DFT results

YPdAl2 (Cmcm, No. 63) by r²SCAN → shear modulus 52.1 GPa, Young's modulus 132 GPa, Poisson ratio 0.27, density 5.44 g/cm³, hydrostatic bulk modulus 90.6 GPa, universal anisotropy index 0.86
Rh2NiAg3 (C2/m, No. 12) by r²SCAN → density 10.82 g/cm³, mean distance to the nearest neighbour 2.703 Å, lattice constant a 9.460 Å, lattice constant b 2.746 Å, lattice constant c 7.749 Å, β of the conventional cell 116.3 °
amorphous SiNO (atomic ratio Si:N:O = 36.4:18.2:45.5), tellurium incorporated on the silicon site (Te_Si) by HSE06 (remark: this method missed its lab check in oxides; a learned potential made the glass; HSE06 spreads holes too much in silica) → standard deviation over sites of the vertical level above valence band (charge +2 to +1) 0.61 eV, standard deviation over sites of the vertical level above valence band (charge -1 to 0) 0.57 eV
CdAl4P4Se (R3m, No. 160) by r²SCAN (remark: without LO-TO splitting) → highest zone-center phonon frequency 461 cm-1